First-principles data

When TiCdCs2Se4 (Fddd) is calculated with r2SCAN, the magnetization M is 0.00 Bohr magnetons per atom.
When cadmium diarsenide (I4122) is calculated with HSE06, the magnetization M is 0.00 Bohr magnetons per atom.
We ran r2SCAN on Be8Ni4Sc (I4/mmm) and found that its magnetization M is 0.00 Bohr magnetons per atom.
When MnUSbN (P4/nmm) is calculated with r2SCAN+rVV10, the magnetization M is 0.00 Bohr magnetons per atom.
We ran r2SCAN+U on iron titanium trioxide (Cc) and found that its magnetization M is 0.00 Bohr magnetons per atom.
We ran r2SCAN on CaLiOF (P4/nmm) and found that its magnetization M is 0.00 Bohr magnetons per atom.
We ran r2SCAN+U on TaMnO3F3 (R3) and found that its magnetization M is 0.00 Bohr magnetons per atom.
We ran r2SCAN on KCaLuCN2F4 (Pnma) and found that its magnetization M is 0.00 Bohr magnetons per atom.
When AlYb2Ge2 (P4/mbm) is calculated with r2SCAN, the magnetization M is 0.00 Bohr magnetons per atom.
When Al5RuTh3 (P-62m) is calculated with PBEsol, the magnetization M is 0.00 Bohr magnetons per atom.
We ran r2SCAN on IrOs4Nb2Ta (P2/m) and found that its magnetization M is 0.00 Bohr magnetons per atom.
We ran r2SCAN+rVV10 on HgCs4As2 (R-3m) and found that its magnetization M is 0.00 Bohr magnetons per atom.
We ran PBE on cubic Laves phase Fe2Hf and found that its magnetization M is 1.07 Bohr magnetons per atom. As measured, it has a saturation moment per atom of 0.973 μB (MgCu2 type).
When Hg2ScBr5 (C2/m) is calculated with r2SCAN+rVV10, the magnetization M is 0.00 Bohr magnetons per atom.
When alpha-cadmium indium selenide is calculated with r2SCAN, the magnetization M is 0.00 Bohr magnetons per atom.
We ran r2SCAN+rVV10 on Na2BrCl5 (R-3m) and found that its magnetization M is 0.00 Bohr magnetons per atom.
When AuInCl4 (P21/c) is calculated with r2SCAN, the magnetization M is 0.00 Bohr magnetons per atom.
We ran r2SCAN+rVV10 on W4Si8N16Se3 (Pc) and found that its magnetization M is 0.00 Bohr magnetons per atom.
We ran PBE on Mn2La4P2O5 (R-3m) and found that its magnetization M is 0.00 Bohr magnetons per atom.
When BeMg5Sb2N2 (P4/mmm) is calculated with r2SCAN, the magnetization M is 0.00 Bohr magnetons per atom.
When Na2(OH)I (P21/m) is calculated with PBE, the magnetization M is 0.00 Bohr magnetons per atom.
We ran optB86b-vdW on AuTe2Br (Cmcm) and found that its magnetization M is 0.00 Bohr magnetons per atom.
When perovskite manganese metatitanate is calculated with r2SCAN+U, the magnetization M is 0.00 Bohr magnetons per atom.
We ran r2SCAN on Nb2GeAs (P-6m2) and found that its magnetization M is 0.00 Bohr magnetons per atom.